Computed values

Calculations on WS2, doped with 10^20.7 cm⁻³ Nb, grown at 1100 °C with anion share 0.85 with VASP (PBEsol) yield a log10 p (cm^-3) of 20.70 and a chemical potential excess over saturation of -0.207 eV. Calculations on SrMgSi (space group P$\bar{6}$m2) with PET-MAD-S 1.6 (machine-learned potential) yield a bulk modulus B of 37 GPa. Experimentally, unstrained AlAs (F-43m) has a band gap of 2.2 eV (0 K). With DFT (PBEsol), we obtain for B3 AlAs (uniaxial strain ∥ [111]: +2.25%, transverse dimensions constant) a computed bandgap energy of 1.30 eV. With DFT (r2SCAN), we obtain for AuCu3-type LaPd$_{3}$ an enthalpy of formation of -0.82 eV per atom. Experimentally, unstrained GaP (F-43m) has a hole mass of 0.6 m_e (weighted average). Calculations on zinc-blende GaP (space group F-43m) (+2.4% biaxial strain in the (001) plane, other dimensions held) with revPBE yield a reciprocal of the direction-averaged inverse hole effective mass of 0.198 m_e. Calculations on BaSrZn (space group I4mm) (wavelength: 633, thickness: 10) with PBE, from the optical spectrum yield a plasma frequency ω$_{p}$ of the free electrons of 3.37 eV. Calculations on Ni2ScRuO6 (space group No. 146) with r2SCAN+U yield a max. atomic moment of 1.63 μB and a magnetisation μ$_{0M}$ of 0.33 T. Calculations on ZrAlSi (space group I4$_{1}$/amd) with DFT (r2SCAN) yield a net spin moment of 0.00 μB/atom. Calculations on ordered Na$_{0.75}$Li$_{0.25}$H (space group Pm$\bar{3}$m) with DFT (PBEsol) yield a direction-averaged optical dielectric constant of 3.411, an orientationally averaged refractive index in the long-wavelength limit of 1.847 and a birefringence Δn (n$_{e}$ − n$_{o}$) of 0.000. Calculations on LiTaO$_{2}$F$_{2}$ (space group I$\bar{4}$m2) with hybrid DFT (HSE06) yield a bulk modulus calculated with the HSE06 hybrid functional of 75 GPa, a shear modulus (HSE06) of 50 GPa and a Young's modulus E from the HSE06 hybrid functional of 123 GPa. Calculations on InSb$_{2}$S$_{4}$Cl (space group P2$_{1}$/m) with r2SCAN+rVV10 yield a net spin moment of 0.00 μB/atom. Calculations on a two-dimensional crystal of MoSeTe (space group R3m) (2-layer-thick film) with r2SCAN+D3(BJ) yield a cleavage energy E$_{cl}$ of 0.50 J/m2.